Computed values

r2SCAN+rVV10 predicts that Cd2SeTe (P3m1) has a vibrational free energy (50 K) of 18 meV/atom, a vibrational free energy (100 K) of 10 meV/atom, a vibrational free energy (200 K) of -20 meV/atom, a vibrational free energy (298 K) of -63 meV/atom, a vibrational free energy (600 K) of -236 meV/atom and a vibrational free energy (1000 K) of -527 meV/atom.

HSEsol predicts that pyrite-type N2Si(001) (8.9 Å slab) has a surface ionization energy of 6.71 eV.